DFT results

[PET-OMat-S (machine-learned potential)] TaVCN (R3m): cell volume V (hexagonal axes) = 121.7 Å³, number of atoms in the cell = 12
[PBEsol] bismuth oxyselenide (C2/c, monoclinic): cell volume V = 386.7 Å³, number of atoms in the cell = 20, volume per atom = 19.34 Å³
[r²SCAN+rVV10] radium cadmium arsenide Ra₂Cd₆As₅ (R-3m, rhombohedral): cell volume V (hexagonal axes) = 1072 Å³, number of formula units Z = 3, volume per atom = 27.48 Å³
[MACE-MPA-0 (machine-learned potential)] As₄BGa₂In (P-4m2, tetragonal): cell volume V = 180.2 Å³, number of atoms in the cell = 8
[PBE] palladium (Fm-3m, cubic): cell volume V (4 atoms) = 61.21 Å³, volume per atom = 15.30 Å³
[PBEsol] Mn3PtPdNi7 (Pmmm): cell volume V = 139.9 Å³, number of atoms in the cell = 12, volume per atom = 11.66 Å³
[PBEsol] Cr-Fe-Pt compound CrFePt₂ (Pmma, orthorhombic) (remark: doubtful): cell volume V = 105.2 Å³, number of atoms in the cell = 8, volume per atom = 13.15 Å³
[rev-vdW-DF2] MoSeTe₃W (P3m1, trigonal): cell volume V = 144.7 Å³, number of formula units Z = 1
[PET-OMAD-S (machine-learned potential)] palladium gallium germanide Pd₈Ga₂Ge (Immm, orthorhombic): cell volume V (Z = 2) = 323.6 Å³
[HSE06] Nb-Os-Sn compound Nb₂Os₃Sn₂ (R3m, rhombohedral): cell volume V (hexagonal axes, 21 atoms) = 369.6 Å³, volume per atom = 17.60 Å³
[PBEsol] vanadium boride V₃B₄ (Immm, orthorhombic): cell volume V (14 atoms) = 117.5 Å³
[MACE-MPA-0 (machine-learned potential)] KHI2 (C2/c) (remark: doubtful: it relaxed to a cell whose proportions differ from the given one's by over 8%): cell volume V (16 atoms) = 674.2 Å³, volume per atom = 42.14 Å³
[BEEF-vdW] hafnium cobalt germanide HfCoGe (Pnma, orthorhombic): cell volume V (12 atoms) = 183.4 Å³, volume per atom = 15.28 Å³
[r²SCAN] yttrium magnesium hydride Y₅Mg₃H₈ (P4/mmm, tetragonal): cell volume V = 243.8 Å³, number of formula units Z = 1
[r²SCAN] barium lead thorium oxide Ba₂PbThO₆ (P2₁/c, monoclinic): cell volume V (20 atoms) = 340.4 Å³, volume per atom = 17.02 Å³
[r²SCAN+rVV10] calcium magnesium ruthenium silicide Ca₃MgRu₂Si₂ (P4/nmm, tetragonal): cell volume V = 374.9 Å³, number of formula units Z = 2, volume per atom = 23.43 Å³
[MACE-MPA-0 (machine-learned potential)] CdO₇Si₂Sn (C2, monoclinic): cell volume V (22 atoms) = 272.0 Å³
[r²SCAN] In-Ga-Zn compound InGa₂Zn (P4/mmm, tetragonal): cell volume V = 78.80 Å³, number of atoms in the cell = 4, volume per atom = 19.70 Å³
[r²SCAN] Ni-Sn compound Ni₅Sn (C2/m, monoclinic): cell volume V (12 atoms) = 142.6 Å³, volume per atom = 11.88 Å³
[PBEsol] manganese(II) titanate (Pnma, orthorhombic) (remark: not the ground state): cell volume V = 202.0 Å³, number of atoms in the cell = 20
[vdW-DF2] BaHgO2 (P3121): cell volume V (12 atoms) = 259.1 Å³, volume per atom = 21.59 Å³
[PBEsol] Ti-Os-Sn compound TiOs₂Sn (Fm-3m, cubic): cell volume V (Z = 4) = 245.7 Å³
[PBEsol] TaMo3Ni2 (Fmm2): cell volume V (Z = 4) = 338.0 Å³
[PBEsol] Ag-Cu-Sn compound Ag₃Cu₃Sn₂ (Pmm2, orthorhombic): cell volume V = 129.1 Å³, number of atoms in the cell = 8
[PET-OMat-S (machine-learned potential)] V-Ti compound V₃Ti (Cmmm, orthorhombic): cell volume V (Z = 2) = 115.4 Å³
[PET-OMat-S (machine-learned potential)] calcium palladium ruthenium silicide CaPdRuSi₂ (F222, orthorhombic): cell volume V (20 atoms) = 343.4 Å³
[HSE06+D3] thallium zinc sulfide Tl₂ZnS₄ (Fd-3m, cubic): cell volume V = 1228 Å³, number of atoms in the cell = 56, volume per atom = 21.93 Å³
[PBEsol] tungsten rhenium oxide WReO₆ (P4/mbm, tetragonal): cell volume V (Z = 2) = 215.8 Å³, volume per atom = 13.49 Å³
[r²SCAN] Sc-W compound ScW (P4/mmm, tetragonal): cell volume V = 37.90 Å³, number of formula units Z = 1
[r²SCAN+SOC] Sr-Au-Bi compound Sr₂Au₂Bi (Immm, orthorhombic): cell volume V = 285.3 Å³, number of formula units Z = 2, volume per atom = 28.53 Å³
[PBEsol] rocksalt tin(II) sulfide (Fm-3m, cubic): cell volume V = 187.9 Å³, number of formula units Z = 4
[r²SCAN] ClCs₂HfP (P-6m2, hexagonal): cell volume V = 200.2 Å³, number of atoms in the cell = 5, volume per atom = 40.04 Å³